Simulation summary

When C4H14Br4N2Pb in P-1 is calculated with r2SCAN+rVV10 shifted to the HSE06 gap, the direct optical absorption onset E_onset at 1 μm⁻¹ is 3.30 eV, the calculated energy difference ΔE (absorption onset minus band gap) is 0.05 eV, the direct optical absorption onset E_onset at 10 μm⁻¹ is 3.96 eV, the coefficient of direct absorption for 589 nm light is 0.00 per μm and the ideal solar cell efficiency for a 0.5 μm thick absorber with direct absorption only is 2.3 %. We ran r2SCAN shifted to the HSE06 gap on Rb2Li4Gd4S9 in C2/m and found that its direct optical absorption onset E_onset at 1 μm⁻¹ is 3.30 eV, its calculated energy difference ΔE (absorption onset minus band gap) is 0.42 eV, its direct optical absorption onset E_onset at 10 μm⁻¹ is 3.82 eV, its coefficient of direct absorption for 589 nm light is 0.00 per μm and its ideal solar cell efficiency for a 0.5 μm thick absorber with direct absorption only is 2.2 %. We ran r2SCAN+rVV10 shifted to the HSE06 gap on Rb2ZnBr4 in P2_1/c, No. 14 and found that its direct optical absorption onset E_onset at 1 μm⁻¹ is 5.13 eV, its calculated energy difference ΔE (absorption onset minus band gap) is 0.07 eV, its direct optical absorption onset E_onset at 10 μm⁻¹ is 5.80 eV, its coefficient of direct absorption for 589 nm light is 0.00 per μm and its ideal solar cell efficiency for a 0.5 μm thick absorber with direct absorption only is 0.0 %. We ran r2SCAN+U+rVV10 shifted to the HSE06 gap on CoSb2S2O4F12 in P-1, No. 2 and found that its direct optical absorption onset E_onset at 1 μm⁻¹ is 4.39 eV, its calculated energy difference ΔE (absorption onset minus band gap) is 0.01 eV, its direct optical absorption onset E_onset at 10 μm⁻¹ is 4.51 eV, its coefficient of direct absorption for 589 nm light is 0.00 per μm and its ideal solar cell efficiency for a 0.5 μm thick absorber with direct absorption only is 0.0 %. We ran r2SCAN+U shifted to the HSE06 gap on Na2CrF4 in P2_1/c, No. 14 and found that its direct optical absorption onset E_onset at 1 μm⁻¹ is 3.96 eV, its calculated energy difference ΔE (absorption onset minus band gap) is 0.30 eV, its direct optical absorption onset E_onset at 10 μm⁻¹ is 8.91 eV, its coefficient of direct absorption for 589 nm light is 0.00 per μm and its ideal solar cell efficiency for a 0.5 μm thick absorber with direct absorption only is 0.0 %. When KAgZn2Cl6 in C2/c, No. 15 is calculated with r2SCAN+rVV10 shifted to the HSE06 gap, the direct optical absorption onset E_onset at 1 μm⁻¹ is 5.21 eV, the calculated energy difference ΔE (absorption onset minus band gap) is 0.90 eV, the direct optical absorption onset E_onset at 10 μm⁻¹ is 5.80 eV, the coefficient of direct absorption for 589 nm light is 0.00 per μm and the ideal solar cell efficiency for a 0.5 μm thick absorber with direct absorption only is 0.0 %. We ran r2SCAN shifted to the HSE06 gap on Rb2TcF6 in P-3m1, No. 164 and found that its direct optical absorption onset E_onset at 1 μm⁻¹ is 4.52 eV, its calculated energy difference ΔE (absorption onset minus band gap) is 0.06 eV, its direct optical absorption onset E_onset at 10 μm⁻¹ is 7.45 eV, its coefficient of direct absorption for 589 nm light is 0.00 per μm and its ideal solar cell efficiency for a 0.5 μm thick absorber with direct absorption only is 0.0 %. When CsTlCdBr4 in P21/m is calculated with r2SCAN shifted to the HSE06 gap+SOC, the direct optical absorption onset E_onset at 1 μm⁻¹ is 4.24 eV, the calculated energy difference ΔE (absorption onset minus band gap) is 0.19 eV, the direct optical absorption onset E_onset at 10 μm⁻¹ is 4.45 eV, the coefficient of direct absorption for 589 nm light is 0.00 per μm and the ideal solar cell efficiency for a 0.5 μm thick absorber with direct absorption only is 0.0 %. When C7H10N2 in P2_1/c, No. 14 is calculated with r2SCAN+rVV10 shifted to the HSE06 gap, the direct optical absorption onset E_onset at 1 μm⁻¹ is 4.40 eV, the calculated energy difference ΔE (absorption onset minus band gap) is 0.10 eV, the direct optical absorption onset E_onset at 10 μm⁻¹ is 4.42 eV, the coefficient of direct absorption for 589 nm light is 0.00 per μm and the ideal solar cell efficiency for a 0.5 μm thick absorber with direct absorption only is 0.0 %. When BaAl2Se4 in P4/nbm is calculated with r2SCAN+rVV10 shifted to the HSE06 gap, the direct optical absorption onset E_onset at 1 μm⁻¹ is 4.54 eV, the calculated energy difference ΔE (absorption onset minus band gap) is 0.65 eV, the direct optical absorption onset E_onset at 10 μm⁻¹ is 4.85 eV, the coefficient of direct absorption for 589 nm light is 0.00 per μm and the ideal solar cell efficiency for a 0.5 μm thick absorber with direct absorption only is 0.0 %. When Pr3TaO7 in Cmcm, No. 63 is calculated with r2SCAN shifted to the HSE06 gap (remark: 4f levels left out), the direct optical absorption onset E_onset at 1 μm⁻¹ is 5.33 eV, the calculated energy difference ΔE (absorption onset minus band gap) is 0.36 eV, the direct optical absorption onset E_onset at 10 μm⁻¹ is 5.67 eV, the coefficient of direct absorption for 589 nm light is 0.00 per μm and the ideal solar cell efficiency for a 0.5 μm thick absorber with direct absorption only is 0.0 %. When Li2AlO(BO3) in P2_1/c, No. 14 is calculated with r2SCAN shifted to the HSE06 gap, the direct optical absorption onset E_onset at 1 μm⁻¹ is 7.50 eV, the calculated energy difference ΔE (absorption onset minus band gap) is 0.65 eV, the direct optical absorption onset E_onset at 10 μm⁻¹ is 8.35 eV, the coefficient of direct absorption for 589 nm light is 0.00 per μm and the ideal solar cell efficiency for a 0.5 μm thick absorber with direct absorption only is 0.0 %. We ran r2SCAN+U+rVV10 shifted to the HSE06 gap on C2H9MnNO7P2 in Cc, No. 9 and found that its direct optical absorption onset E_onset at 1 μm⁻¹ is 6.42 eV, its calculated energy difference ΔE (absorption onset minus band gap) is 0.74 eV, its direct optical absorption onset E_onset at 10 μm⁻¹ is 8.05 eV, its coefficient of direct absorption for 589 nm light is 0.00 per μm and its ideal solar cell efficiency for a 0.5 μm thick absorber with direct absorption only is 0.0 %. When C19H12ClF3O3 in P-1, No. 2 is calculated with r2SCAN+rVV10 shifted to the HSE06 gap, the direct optical absorption onset E_onset at 1 μm⁻¹ is 2.92 eV, the calculated energy difference ΔE (absorption onset minus band gap) is 0.06 eV, the direct optical absorption onset E_onset at 10 μm⁻¹ is 2.93 eV, the coefficient of direct absorption for 589 nm light is 0.00 per μm and the ideal solar cell efficiency for a 0.5 μm thick absorber with direct absorption only is 5.5 %. When BaZnS2 in Pnma is calculated with r2SCAN+rVV10 shifted to the HSE06 gap, the direct optical absorption onset E_onset at 1 μm⁻¹ is 3.60 eV, the calculated energy difference ΔE (absorption onset minus band gap) is 0.36 eV, the direct optical absorption onset E_onset at 10 μm⁻¹ is 4.30 eV, the coefficient of direct absorption for 589 nm light is 0.00 per μm and the ideal solar cell efficiency for a 0.5 μm thick absorber with direct absorption only is 1.1 %. When C6H9NO6 in Cc, No. 9 is calculated with r2SCAN+rVV10 shifted to the HSE06 gap, the direct optical absorption onset E_onset at 1 μm⁻¹ is 6.96 eV, the calculated energy difference ΔE (absorption onset minus band gap) is 0.27 eV, the direct optical absorption onset E_onset at 10 μm⁻¹ is 7.67 eV, the coefficient of direct absorption for 589 nm light is 0.00 per μm and the ideal solar cell efficiency for a 0.5 μm thick absorber with direct absorption only is 0.0 %. We ran r2SCAN+rVV10 shifted to the HSE06 gap on C16H20N2O in C2, No. 5 and found that its direct optical absorption onset E_onset at 1 μm⁻¹ is 4.86 eV, its calculated energy difference ΔE (absorption onset minus band gap) is 0.36 eV, its direct optical absorption onset E_onset at 10 μm⁻¹ is 5.41 eV, its coefficient of direct absorption for 589 nm light is 0.00 per μm and its ideal solar cell efficiency for a 0.5 μm thick absorber with direct absorption only is 0.0 %. When ordered LaIn0.5Ga0.5O3 in P2_1/c, No. 14 is calculated with r2SCAN shifted to the HSE06 gap, the direct optical absorption onset E_onset at 1 μm⁻¹ is 5.11 eV, the calculated energy difference ΔE (absorption onset minus band gap) is 0.22 eV, the direct optical absorption onset E_onset at 10 μm⁻¹ is 5.56 eV, the coefficient of direct absorption for 589 nm light is 0.00 per μm and the ideal solar cell efficiency for a 0.5 μm thick absorber with direct absorption only is 0.0 %. When Ba4Zr3O10 in I4/mmm is calculated with r2SCAN shifted to the HSE06 gap, the direct optical absorption onset E_onset at 1 μm⁻¹ is 5.16 eV, the calculated energy difference ΔE (absorption onset minus band gap) is 0.47 eV, the direct optical absorption onset E_onset at 10 μm⁻¹ is 5.62 eV, the coefficient of direct absorption for 589 nm light is 0.00 per μm and the ideal solar cell efficiency for a 0.5 μm thick absorber with direct absorption only is 0.0 %. We ran r2SCAN shifted to the HSE06 gap+SOC on Sr3TeO4I2 in Amm2, No. 38 and found that its direct optical absorption onset E_onset at 1 μm⁻¹ is 4.50 eV, its calculated energy difference ΔE (absorption onset minus band gap) is 0.30 eV, its direct optical absorption onset E_onset at 10 μm⁻¹ is 5.07 eV, its coefficient of direct absorption for 589 nm light is 0.00 per μm and its ideal solar cell efficiency for a 0.5 μm thick absorber with direct absorption only is 0.0 %. We ran r2SCAN shifted to the HSE06 gap on ordered Sr0.5Ca0.5H2 in Pnma, No. 62 and found that its direct optical absorption onset E_onset at 1 μm⁻¹ is 4.81 eV, its calculated energy difference ΔE (absorption onset minus band gap) is 0.75 eV, its direct optical absorption onset E_onset at 10 μm⁻¹ is 4.93 eV, its coefficient of direct absorption for 589 nm light is 0.00 per μm and its ideal solar cell efficiency for a 0.5 μm thick absorber with direct absorption only is 0.0 %. When Na2FeGeF6 in P1 is calculated with r2SCAN+U shifted to the HSE06 gap, the direct optical absorption onset E_onset at 1 μm⁻¹ is 5.01 eV, the calculated energy difference ΔE (absorption onset minus band gap) is 1.13 eV, the direct optical absorption onset E_onset at 10 μm⁻¹ is 5.21 eV, the coefficient of direct absorption for 589 nm light is 0.00 per μm and the ideal solar cell efficiency for a 0.5 μm thick absorber with direct absorption only is 0.0 %. We ran r2SCAN shifted to the HSE06 gap on Na2Ba6Nb2O9(PO4)2 in P-3m1, No. 164 and found that its direct optical absorption onset E_onset at 1 μm⁻¹ is 4.88 eV, its calculated energy difference ΔE (absorption onset minus band gap) is 0.20 eV, its direct optical absorption onset E_onset at 10 μm⁻¹ is 5.17 eV, its coefficient of direct absorption for 589 nm light is 0.00 per μm and its ideal solar cell efficiency for a 0.5 μm thick absorber with direct absorption only is 0.0 %. When CsGeVF6 in P1, No. 1 is calculated with r2SCAN+U shifted to the HSE06 gap, the direct optical absorption onset E_onset at 1 μm⁻¹ is 5.73 eV, the calculated energy difference ΔE (absorption onset minus band gap) is 1.95 eV, the direct optical absorption onset E_onset at 10 μm⁻¹ is 7.21 eV, the coefficient of direct absorption for 589 nm light is 0.00 per μm and the ideal solar cell efficiency for a 0.5 μm thick absorber with direct absorption only is 0.0 %. When Cs2UIBr5 in I4mm, No. 107 is calculated with r2SCAN+U shifted to the HSE06 gap, the direct optical absorption onset E_onset at 1 μm⁻¹ is 3.14 eV, the calculated energy difference ΔE (absorption onset minus band gap) is 0.21 eV, the direct optical absorption onset E_onset at 10 μm⁻¹ is 4.96 eV, the coefficient of direct absorption for 589 nm light is 0.00 per μm and the ideal solar cell efficiency for a 0.5 μm thick absorber with direct absorption only is 1.6 %. We ran r2SCAN shifted to the HSE06 gap on Ca2InO3F in P4/nmm, No. 129 and found that its direct optical absorption onset E_onset at 1 μm⁻¹ is 4.69 eV, its calculated energy difference ΔE (absorption onset minus band gap) is 1.05 eV, its direct optical absorption onset E_onset at 10 μm⁻¹ is 5.62 eV, its coefficient of direct absorption for 589 nm light is 0.00 per μm and its ideal solar cell efficiency for a 0.5 μm thick absorber with direct absorption only is 0.0 %. We ran r2SCAN shifted to the HSE06 gap on Cs2Rb2P2O7 in C2/m, No. 12 and found that its direct optical absorption onset E_onset at 1 μm⁻¹ is 7.52 eV, its calculated energy difference ΔE (absorption onset minus band gap) is 1.20 eV, its direct optical absorption onset E_onset at 10 μm⁻¹ is 7.99 eV, its coefficient of direct absorption for 589 nm light is 0.00 per μm and its ideal solar cell efficiency for a 0.5 μm thick absorber with direct absorption only is 0.0 %. When C6H4Cl3CsN2O3 in P2_1/m, No. 11 is calculated with r2SCAN+rVV10 shifted to the HSE06 gap, the direct optical absorption onset E_onset at 1 μm⁻¹ is 4.46 eV, the calculated energy difference ΔE (absorption onset minus band gap) is 0.00 eV, the direct optical absorption onset E_onset at 10 μm⁻¹ is 4.83 eV, the coefficient of direct absorption for 589 nm light is 0.00 per μm and the ideal solar cell efficiency for a 0.5 μm thick absorber with direct absorption only is 0.0 %. When C8H18BrNO2SZn in P-1, No. 2 is calculated with r2SCAN+rVV10 shifted to the HSE06 gap, the direct optical absorption onset E_onset at 1 μm⁻¹ is 5.58 eV, the calculated energy difference ΔE (absorption onset minus band gap) is 0.02 eV, the direct optical absorption onset E_onset at 10 μm⁻¹ is 5.74 eV, the coefficient of direct absorption for 589 nm light is 0.00 per μm and the ideal solar cell efficiency for a 0.5 μm thick absorber with direct absorption only is 0.0 %. We ran r2SCAN shifted to the HSE06 gap on KTlF3 in P-1, No. 2 and found that its direct optical absorption onset E_onset at 1 μm⁻¹ is 4.21 eV, its calculated energy difference ΔE (absorption onset minus band gap) is 0.41 eV, its direct optical absorption onset E_onset at 10 μm⁻¹ is 4.22 eV, its coefficient of direct absorption for 589 nm light is 0.00 per μm and its ideal solar cell efficiency for a 0.5 μm thick absorber with direct absorption only is 0.0 %. When Gd3GaS6 in Cmc2_1, No. 36 is calculated with r2SCAN shifted to the HSE06 gap, the direct optical absorption onset E_onset at 1 μm⁻¹ is 3.21 eV, the calculated energy difference ΔE (absorption onset minus band gap) is 0.17 eV, the direct optical absorption onset E_onset at 10 μm⁻¹ is 3.54 eV, the coefficient of direct absorption for 589 nm light is 0.00 per μm and the ideal solar cell efficiency for a 0.5 μm thick absorber with direct absorption only is 2.7 %. We ran r2SCAN+rVV10 shifted to the HSE06 gap on K3Ca2US6 in C2/m, No. 12 and found that its direct optical absorption onset E_onset at 1 μm⁻¹ is 3.72 eV, its calculated energy difference ΔE (absorption onset minus band gap) is 0.75 eV, its direct optical absorption onset E_onset at 10 μm⁻¹ is 3.92 eV, its coefficient of direct absorption for 589 nm light is 0.00 per μm and its ideal solar cell efficiency for a 0.5 μm thick absorber with direct absorption only is 1.1 %.